formula	symmetry	system	method	remark	result	lab value
hexagonal IrZrSi	P-62m, No. 189	-	PET-MAD-S 1.6 (machine-learned potential)	-	average volume per atom 16.6 Å^3/atom	-
rhombohedral AlAg2CuY4	R-3m, No. 166	-	r2SCAN	-	C11 110 GPa; C12 59.0 GPa; C13 44.2 GPa; C33 123 GPa; C44 28.1 GPa; C14 -8.5 GPa	-
orthorhombic Co4SrBa3O12	Pmm2, No. 25	-	r2SCAN+U	-	average Ba Bader charge 1.64 e; average Sr Bader charge 1.69 e; average Co Bader charge 1.60 e; average O Bader charge -1.08 e	-
orthorhombic Al2Se2S	Imm2, No. 44	-	HSE06	-	calculated Eg 3.26 eV	-
ScAuSn(110) on Ba2ZnAs2(010)	-	-	r2SCAN+rVV10 with HSE06 band edges	-	ΔEv (ScAuSn relative to Ba2ZnAs2) 1.09 eV; ΔEc (ScAuSn relative to Ba2ZnAs2) 0.13 eV	-
rhombohedral ZnPtBa2	R3m, No. 160	-	optB86b-vdW	-	heat of formation -0.57 eV per atom	-
trigonal Re2CdO8	P-3m1, No. 164	-	optB86b-vdW	-	average volume per atom 15.8 Å^3/atom	-
ZrScMg	-	(100)-oriented slab, ~8 Å thick	LDA	-	calculated Eg 0.00 eV	-
Sr2LaCu3O6	P4/mmm	-	r2SCAN+U	-	average volume per atom 14.4 Å^3/atom	-
orthorhombic Ir5Co4	Immm, No. 71	-	r2SCAN	-	EFG Vzz (Co) -2.42 ×10²¹ V/m²; abs(CQ) for Co 24.6 MHz; frequency of the uppermost Co NQR line 5.23 MHz	-
Tl2CuAuCl6	I4/mmm	-	HSE06	-	calculated Eg^dir 0.60 eV; calculated Eg^SOC 0.53 eV; calculated minimum vertical band gap in the presence of SOC 0.65 eV	-
ScAlCO	P63mc	O vacancy	r2SCAN with HSE06 band edges	further charges may be stable	E_ZPL (electron capture, initial charge +1) 1.43 eV; E_rel (e⁻ capture at q = +1) 0.50 eV; average phonon energy for electron capture in charge state +1 54 meV; lower bound on the HR factor for electron capture at charge +1 9.3; classical CC-diagram barrier to nonradiative electron trapping by a defect of charge +1 0.43 eV; peak photon energy emitted if electron capture by the +1 charge state is radiative 0.93 eV	-
orthorhombic RuBr4	Cmmm, No. 65	-	r2SCAN+rVV10	-	distance to the convex hull 0.0 meV per atom; cohesive energy 2.88 eV per atom; crystal density 5.11 g cm⁻³	-
hexagonal ZnBaOSe	P63mc, No. 186	-	r2SCAN	-	abs(CQ) for Zn 21.2 MHz; frequency of the uppermost Zn NQR line 6.35 MHz; EFG Vzz (O) 5.87 ×10²¹ V/m²; EFG asymmetry (O) 0.00; abs(CQ) for O 3.63 MHz; frequency of the uppermost O NQR line 1.09 MHz	-
orthorhombic Bi3Ba6O	Cmc21, No. 36	-	r2SCAN+rVV10	-	heat of formation -1.40 eV per atom	-
cubic Mg27TeSe26	F-43m, No. 216	-	HSEsol	-	average volume per atom 26.1 Å^3/atom	-
WZ GaAs	-	carbon incorporated on the arsenic sublattice	HSE06	-	(0/-) charge transition level above the VBM 0.04 eV; (0/-) charge transition level below the CBM 1.31 eV	GaAs (F-43m): defect level above the valence band 0.026 eV (for C, shallow acceptor), defect level above the valence band 0.027 eV (for C, acceptor)
CaCu5-type LaNi5	P6/mmm	(20-21) surface	r2SCAN	-	surface energy γ 1.85 J/m²	-
monoclinic Al2Cu2Te3S	C2, No. 5	-	r2SCAN+rVV10	-	valence-band hole effective mass at an angle of 20° to the reciprocal axis c* 0.24 m_e; m*h,b 0.66 m_e; effective mass of holes at 20° to the a-axis 2.5 m_e	-
MgPt3Zn2	Cmmm	-	r2SCAN	-	imaginary part of the interband dielectric function at 0.5 eV 25; imaginary part of the interband dielectric function at 0.75 eV 20; imaginary part of the interband dielectric function at 1 eV 13; imaginary part of the interband dielectric function at 1.25 eV 14; imaginary part of the interband dielectric function at 1.5 eV 17; imaginary part of the interband dielectric function at 2 eV 15	-
monoclinic Cr2MnAg3Se6	C2/m, No. 12	-	r2SCAN	-	net magnetization 0.49 T; P(EF) 97 %	-
tetragonal Sr3O5C	I4/mcm, No. 140	lithium incorporated on the strontium sublattice, site multiplicity 8, Wyckoff letter h, frac. coords 0.18 0.68 0	r2SCAN with HSE06 band edges	-	(+/-) charge transition level above the VBM 1.13 eV; (+/-) charge transition level below the CBM 5.45 eV	-
orthorhombic Zn5Ir5Y2	Pmmm, No. 47	-	r2SCAN	-	number of electrons in occupied 4d states per Y atom 2.2; occupied Y 4d band center relative to the Fermi level -2.84 eV; number of electrons in occupied 5d states per Ir atom 8.3; occupied Ir 5d band center relative to the Fermi level -2.69 eV; number of electrons in occupied 3d states per Zn atom 9.9; occupied Zn 3d band center relative to the Fermi level -7.45 eV	-
triclinic Ag3B2	P-1, No. 2	-	r2SCAN	-	heat of formation 0.10 eV per atom	-
orthorhombic RuTmB2	Pnma, No. 62	-	r2SCAN	-	imaginary part of the interband dielectric function at 0.5 eV 45; imaginary part of the interband dielectric function at 0.75 eV 22; imaginary part of the interband dielectric function at 1 eV 17; imaginary part of the interband dielectric function at 1.25 eV 18; imaginary part of the interband dielectric function at 1.5 eV 23; imaginary part of the interband dielectric function at 2 eV 22	-
hexagonal Hf2ScB6	P6/mmm, No. 191	-	r2SCAN	-	modulus of rigidity (G) 244 GPa; modulus of elasticity 544 GPa; Poisson coefficient 0.12; crystal density 8.69 g cm⁻³; bulk modulus of elasticity 236 GPa; universal elastic anisotropy index 0.10	-
orthorhombic perovskite HfCdO3	-	-	a fit to the RPA's screening (on r2SCAN's bands)	-	screening parameter μ 1.45 Å⁻¹	-
orthorhombic Fe5CrV6	Immm, No. 71	-	r2SCAN	-	number of electrons in occupied 3d states per V atom 3.9; occupied V 3d band center relative to the Fermi level -2.28 eV; number of electrons in occupied 3d states per Cr atom 5.2; occupied Cr 3d band center relative to the Fermi level -2.13 eV; number of electrons in occupied 3d states per Fe atom 6.7; occupied Fe 3d band center relative to the Fermi level -3.12 eV	-
orthorhombic Sr4CN4	Pnma, No. 62	holes	r2SCAN + spin-orbit coupling	The undoped crystal's own electrons and holes change the coefficient by 10 μV/K or more up to 10¹⁸ per cm³ at 900 K, and the second set's often at heavier doping and lower temperature too. Those values hang on the gap, and on giving electrons and holes the same relaxation time. r2SCAN usually makes a gap too narrow; The holes are so heavy that they may hop rather than move in bands, which the calculation assumes	maximum power factor divided by relaxation time at 300 K 6.8 ×10¹⁰ W/(m K² s); maximum power factor divided by relaxation time at 600 K 7.4 ×10¹⁰ W/(m K² s); maximum power factor divided by relaxation time at 900 K 8.8 ×10¹⁰ W/(m K² s)	-
cubic GeTe(110)/CuAlS2(110) interface	-	-	r2SCAN+rVV10	-	work of separation (WoS) 0.43 J/m²; shortest interatomic distance across the interface 2.49 angstrom; interface dipole barrier -0.58 eV	-
NiHf(BO3)2	Pnn2	neutral O vacancy, O-rich	r2SCAN+U	-	formation enthalpy 6.73 eV	-
Ba6PtSb2	P-62m	-	r2SCAN+rVV10	-	total DOS at the Fermi energy calculated with SOC 0.87 per eV per atom	-